Calculations on Zr4Ga2CN in P-3m1, no. 164 with r²SCAN yield a bulk modulus K of 144 GPa. Calculations on Ti2VRu3 in P4/mmm, no. 123 with r²SCAN yield a Fermi-level density of states of 0.38 per eV per atom. With HSE06+D3(BJ), we obtain for HfSn4S4Se6 in P3m1, no. 156 (-1% biaxial strain in the (0001) plane) an energy at which optical absorption first reaches 10 per micrometre of 2.534 eV, a reflectance at 589 nm of 28.67 %, a n at 589 nm of 3.302, an optical extinction coefficient at a wavelength of 589 nm of 0.093, a n at 193 nm of 2.662 and an optical extinction coefficient at a wavelength of 193 nm of 2.341. Calculations on MgV2O4 in I41/a with r2SCAN+U yield a one-dimensional r.m.s. amplitude of vibration of magnesium atoms at 298 K of 0.070 Å, a one-dimensional r.m.s. amplitude of vibration of vanadium atoms at 298 K of 0.062 Å and a one-dimensional r.m.s. amplitude of vibration of oxygen atoms at 298 K of 0.070 Å. Calculations on non-crystalline titanium tellurium oxide (Ti0.29Te0.71O2) with r2SCAN+rVV10 (remark: a learned potential made the glass) yield a minimum thermal conductivity at 300 K (Cahill-Pohl model) of 0.69 W/mK, a Cahill–Pohl κ_min in the high-temperature limit of 0.73 W/mK, a longitudinal speed of sound of 3.65 km/s and a shear wave velocity of 2.09 km/s. Calculations on MgIrGa4 in C2/m, no. 12 with r²SCAN yield an optical dielectric constant (real part, 633 nm) of 0.47 and an imaginary permittivity ε″ at 633 nm of 24. With r²SCAN, we obtain for Mn2SnGe in Cmcm a formation energy from the elements of 0.08 eV/atom. Calculations on Ca3Cu8Ga3 in C2/m with r²SCAN yield a cell volume per atom of 16.4 Å^3/atom. With r2SCAN with HSE06 band edges, we obtain for V_K in tetragonal KBH4 (in equilibrium with the phases into which the crystal would decompose) an E_form at the VBM (q = +1) of 1.34 eV and an E_form at the VBM (q = -1) of 7.08 eV. Calculations on Li2BaP4 in Fddd, no. 70 with r²SCAN yield a modulus of elasticity in shear of 21.1 GPa, an elastic modulus of 54.7 GPa, a Poisson's ratio ν of 0.30, a ρ of 3.18 g/cm³, a bulk modulus of 43.4 GPa and an elastic anisotropy index Aᵁ of 1.5. Calculations on LaSbO in I4/mmm, no. 139 with r²SCAN yield an average Bader volume per La atom of 21.2 Å^3, an average Bader volume per Sb atom of 34.9 Å^3 and an average Bader volume per O atom of 16.4 Å^3. With r²SCAN, we obtain for Na3VO3Se in R3c, no. 161 a zz component of the Se electric-field-gradient tensor in its principal axis system of 12.4 ×10²¹ V/m² and a (V_xx − V_yy)/V_zz at the Se site of 0.00. With r²SCAN, we obtain for La2Pd6Sn in P-3m1, no. 164 an ε_2 at 0.5 eV excluding the intraband (Drude) term of 71, an ε_2 at 0.75 eV excluding the intraband (Drude) term of 30, an ε_2 at 1 eV excluding the intraband (Drude) term of 21, an ε_2 at 1.25 eV excluding the intraband (Drude) term of 20, an ε_2 at 1.5 eV excluding the intraband (Drude) term of 19 and an ε_2 at 2 eV excluding the intraband (Drude) term of 21. Calculations on In3GaTeSe2S in P2/m, no. 10 with HSE06+D3 yield a cell volume per atom of 29.5 Å^3/atom. With r²SCAN, we obtain for CoMnS3 in P-1, no. 2 a net magnetic moment μ of 0.00 μB per atom. Calculations on NaAcSe2 in R-3m, no. 166 with r2SCAN with spin–orbit coupling yield a hole-band spin splitting of 0.00 meV, an α (VB spin splitting) of 0.00 eV Å, a magnitude of the conduction-band spin splitting of 0.00 meV and a conduction-band spin-splitting coefficient α of 0.00 eV Å.